DFT results

We ran PBEsol on Al2PtRu2Ti (space group Cmmm) and found that its cell volume is 165.3 Å³, its number of formula units Z is 2 and its volume per atom is 13.77 Å³. We ran HSE06 on strontium hexaferrite (SrM) and found that its conventional cell volume is 689.3 Å³ and its number of formula units Z is 2. When LaGaO (space group P4/nmm) is calculated with r2SCAN, the cell volume is 132.3 Å³ and the number of atoms in the cell is 6. We ran r2SCAN on Sc3GaP4 (space group Pm) and found that its volume of the unit cell (8 atoms) is 178.9 Å³ and its volume per atom is 22.36 Å³.